compound, symmetry, case, method, remark, result
tantalum vanadium tungsten carbide (Ta2VWC3), "Cm, No. 8", -, PBEsol+DMFT, -, largest lasting moment of a d shell in the paramagnet 0.144 μB; largest instantaneous moment of a d shell 1.782 μB; mass enhancement of the quasiparticles 1.092
NiCu4Al2, R-3m, -, PBEsol+DMFT, -, largest lasting moment of a d shell in the paramagnet 0.049 μB; largest instantaneous moment of a d shell 0.945 μB; mass enhancement of the quasiparticles 1.068
intermetallic TiAu2Zn, "P4/mmm, No. 123", -, PBEsol+DMFT, -, largest lasting moment of a d shell in the paramagnet 0.551 μB; largest instantaneous moment of a d shell 1.728 μB; mass enhancement of the quasiparticles 1.448
strontium copper oxide (SrCuO2), "Cmcm, No. 63", applied [010]–[001] shear of +3.6%, PBEsol+DMFT, -, largest lasting moment of a d shell in the paramagnet 0.793 μB; largest instantaneous moment of a d shell 0.922 μB
copper aluminum nickel oxide (Cu3AlNi2O6), "C2/m, No. 12", -, PBEsol+DMFT, -, largest lasting moment of a d shell in the paramagnet 1.667 μB; largest instantaneous moment of a d shell 1.776 μB
Fe3Pd, Cmmm, -, PBEsol+DMFT, -, largest lasting moment of a d shell in the paramagnet 2.293 μB; largest instantaneous moment of a d shell 2.622 μB
V4As2CN, "P-3m1, No. 164", -, PBEsol+DMFT, -, largest lasting moment of a d shell in the paramagnet 0.306 μB; largest instantaneous moment of a d shell 1.842 μB; mass enhancement of the quasiparticles 1.323
RhPt2Cu, Pmmm, -, PBEsol+DMFT, -, largest lasting moment of a d shell in the paramagnet 0.230 μB; largest instantaneous moment of a d shell 1.257 μB; mass enhancement of the quasiparticles 1.133
Mn2SCl2, "C2/m, No. 12", -, PBEsol+DMFT, -, largest lasting moment of a d shell in the paramagnet 4.831 μB; largest instantaneous moment of a d shell 4.848 μB
intermetallic NbAl, "P213, No. 198", -, PBEsol+DMFT, -, largest lasting moment of a d shell in the paramagnet 0.116 μB; largest instantaneous moment of a d shell 1.766 μB; mass enhancement of the quasiparticles 1.102
manganese chromium tungsten oxide (MnCr2WO8), "Cmmm, No. 65", -, PBEsol+DMFT, not the ground state, largest lasting moment of a d shell in the paramagnet 2.963 μB; largest instantaneous moment of a d shell 3.122 μB
C15 Cr2Ti, -, "Na_Ti defect, on 1 of 8 sublattice sites", PBEsol+DMFT, -, largest lasting moment of a d shell in the paramagnet 0.215 μB; largest instantaneous moment of a d shell 2.027 μB